[DFT (r2SCAN)] KPt (Pm-3m, #221): formation energy per atom = 0.58 eV/atom
[DFT (PBEsol)] Fe7Ir (P4/mmm, #123): spin-resolved plasma frequency (majority channel) = 2.8 eV, majority-spin DOS at EF = 0.50 per eV per atom, electron-phonon coupling strength in the majority-spin channel = 0.23, spin-resolved λtr for the majority channel = 0.26, plasma frequency of the minority-spin carriers = 3.4 eV, density of states at the Fermi energy in the minority spin channel = 0.26 per eV per atom